Calculated properties

With r2SCAN meta-GGA, we obtain for hexagonal CdThMo₃O₁₂ [P6₃/m, no. 176] (temp. 300 K) a cubic forces at classical thermal displacements percent of harmonic of 14.

Calculations on Hf2SeS3 [P-3m1] with HSE06 + SOC yield a undoped Seebeck coefficient (a, 900 K) of -153 μV/K and a undoped Seebeck coefficient (c, 900 K) of 718 μV/K.

Calculations on amorphous Ge₃₆S₂₅Te₃₉ with r2SCAN+rVV10 (remark: a learned potential made the glass) yield a density of 4.55 g/cm³.

Calculations on rhombohedral aluminum oxyhydroxide [R3m, no. 160] with r2SCAN, of the electrons alone, at long wavelengths yield a birefringence of 0.065 and a refractive index of 1.672. In the lab, AlO(OH) (boehmite, Cmcm) shows a refractive index of 1.624 (at 589.6 nm). In the lab, AlO(OH) (diaspore, Pnma) shows a size of the birefringence of 0.048 (single crystal, at 589 nm).

Calculations on P63/mmc Ti(0001) on Cmcm AgCuS(001) with r2SCAN+rVV10 (remark: this method failed a lab check: work of separation) yield a work of separation of 3.71 J/m².

Calculations on tetragonal Rh₃Zn₂ [P4/mmm, no. 123] with r2SCAN meta-GGA yield an electrons per atom (filled shells, Rh 4d) of 8.5, a band centre from the Fermi level (filled shells, Rh 4d) of -2.34 eV, an electrons per atom (filled shells, Zn 3d) of 10 and a band centre from the Fermi level (filled shells, Zn 3d) of -6.88 eV.

Calculations on Na2CaMgSb2 [Pmc21] with r2SCAN+rVV10 yield an electron density of states mass of 0.93 m_e, an effective density of conduction states at 300 K of 2.2e+19 per cm³, a distance to the next conduction band of 0.28 eV, a hole mass of 0.41 m_e, a hole density of states mass of 0.69 m_e and an effective density of valence states at 300 K of 1.5e+19 per cm³.

Calculations on ScTi3S6 [P-1] with r2SCAN meta-GGA yield an elastic constant (C11) of 142 GPa, an elastic constant (C12) of 25.5 GPa, an elastic constant (C13) of 38.3 GPa, an elastic constant (C22) of 124 GPa, an elastic constant (C23) of 37.8 GPa and an elastic constant (C33) of 123 GPa.

With r2SCAN meta-GGA, we obtain for orthorhombic NaErGeO₄ [Pnma, no. 62] (temp. 300 K) a lattice thermal conductivity of 4.8 W/(m K), an isotopically pure lattice thermal conductivity of 4.9 W/(m K), a lattice thermal conductivity in 100 nm grains of 3.2 W/(m K), a lattice thermal diffusivity of 2.0 mm²/s, an isochoric heat capacity of 2.38 MJ/(m³ K) and a heat capacity weighted anharmonic linewidth percent of frequency of 2.0.

With SCAN+rVV10, we obtain for rhombohedral rhenium triboride [R3̄m, no. 166] ((0001) in-plane biaxial strain of +3%, no out-of-plane cell relaxation) a density of states within about 0.2 eV of the Fermi level of 0.342 states/eV per atom, an energy relative to the unstrained cell of 32.51 meV/atom and a mean in-plane stress, positive in tension of 18.30 GPa.

Calculations on O on Sb's site in Y3Cu3Sb4 [I-43d] with r2SCAN with HSE06 band edges yield a transition level above valence band (+1/0) of 0.31 eV, a transition level below conduction band (+1/0) of 0.32 eV, a transition level above valence band (0/-1) of 0.51 eV and a transition level below conduction band (0/-1) of 0.12 eV.

With r2SCAN with HSE06 band edges, we obtain for Ni on the Be site in tetragonal Ag₂BeSiSe₄ [I4̄, no. 82] an emission width at 300 K (hole capture at charge -1) of 0.23 eV.